According to DFT (PBE), rock-salt MgS (space group Fm-3m) (at 15 GPa) has a hole effective mass (harmonic mean over directions) of 0.498 m₀, a Voigt–Reuss–Hill shear modulus of 76.26 GPa, an E_Hill of 191.5 GPa, a C11 of 267.7 GPa and a C12 of 62.24 GPa. According to DFT (PBEsol), ordered KMgSb0.25P0.75 (space group I4mm, #107) (remark: doubtful) has a hole effective mass (harmonic mean over directions) of 0.659 m₀. According to DFT-LDA, TiAg2KCsTe4 (space group Pma2, #28) (remark: doubtful) has a hole effective mass (harmonic mean over directions) of 0.421 m₀. At the r2SCAN meta-GGA level, TiSiC2 (space group P3m1) (+0.75% uniaxial strain along [11-20]) (remark: doubtful: the k-points may have missed a band edge, or a crossing of bands) shows a hole effective mass (harmonic mean over directions) of 0.392 m₀.